{"compound": "W2CoB2(001) surface", "space_group": "Immm", "system": "half a layer of CoB2 termination above W", "method": "DFT (r2SCAN)", "work function [eV]": 5.25}